[r²SCAN+rVV10] Ag₂Al₂STe₃ (C2), at a temperature of 300 K: lattice thermal conductivity (kL) = 0.94 W/m·K, isotope-pure lattice thermal conductivity (LTC) = 0.95 W/m·K, lattice thermal conductivity of a polycrystal with 100 nm grains = 0.68 W/m·K, lattice thermal diffusivity αL = 0.68 mm²/s, constant-volume heat capacity = 1.39 MJ/(m³ K), anharmonic phonon linewidth as a percentage of phonon frequency (weighted by heat capacity) = 3.2
[r2SCAN] Fe₀.₂₅Mn₀.₇₅B₄ (Pnnm), statistically disordered mixed crystal: mixing enthalpy ΔH_mix = 2.4 meV atom⁻¹, interaction parameter Ω = 0.063 eV per shared site, net magnetic spin moment μ_spin = 0.00 Bohr magnetons per atom, theoretical density = 4.55 g/cm3, excess volume relative to Vegard's law = 0.0 %
[r²SCAN shifted to the HSE06 gap] Ba₃Bi₂CaO₉ (P3̄m1): theoretical optical absorption onset relative to Eg = 0.51 eV, photon energy at which the direct absorption coefficient reaches 10 μm⁻¹ = 2.85 eV, α_dir(589 nm) = 2.4 per μm, ideal solar conversion efficiency of a 0.5 micron thick PV cell without phonon-assisted absorption = 17.8 %
[r²SCAN+rVV10] AuBaSb (P6̄m2): CIELAB lightness = 75, CIELAB a* = -3, CIELAB b* = 12, C* value in CIELAB color space = 13
[r²SCAN+U] Ni₂O₈Te₃ (C2/c): elastic stiffness C11 = 108 GPa, elastic stiffness C12 = 26.9 GPa, elastic stiffness C13 = 36.4 GPa, elastic stiffness C22 = 118 GPa, elastic stiffness C23 = 21.1 GPa, elastic stiffness C33 = 121 GPa
[r²SCAN+rVV10] NbPdTe₅ (Pnma): total DOS at the Fermi energy calculated with SOC = 0.27 per eV per atom
[r2SCAN] Ta2Nb5Au (I4/mmm): electric field gradient Vzz at Ta = 30.4 ×10²¹ V/m², Ta quadrupolar asymmetry parameter ηQ = 0.03, Ta quadrupolar coupling constant CQ (absolute value) = 2331 MHz, position of the highest-frequency peak in the tantalum NQR spectrum = 499 MHz
[r²SCAN+rVV10] C₄H₁₀CaN₈O₆ (P1̄): electron effective mass for density of states calculations = 16 m_0, conduction-band effective DOS at 300 K = 1.5e+21 cm^-3, CB1–CB2 separation = 0.10 eV, mh = 6.4 m_0, hole DOS effective mass = 6.4 m_0, Nv at 300 K = 4e+20 cm^-3
[r²SCAN+rVV10 with HSE06 band edges] Cu2GaAlTe4 (I-4), Cu on Ga's site, in the growth that favours it most (remark: further charges may be stable): defect formation energy at mid-gap = 0.03 eV
[r²SCAN+rVV10] PdRh2Te6 (P-31m): dNN(Rh–Te) = 2.65 Å, dNN(Pd–Te) = 2.71 Å
[HSE06] Mg₂S₂Se₃Zn₃ (Imm2), +2% biaxial strain parallel to (010): maximum distance from Mg to its first-shell neighbors = 2.584 Å, lattice strain perpendicular to the (010) planes = -1.433 %
[HISS] GeS₂ (germanium(IV) sulfide) (P3₁21), (0001) biaxial strain, ε∥ = +1.5%, ε⊥ = 0: theoretical energy gap = 3.63 eV; vs expt.: unstrained GeS2 (amorphous): optical gap = 3.2 eV (298 K, approximate)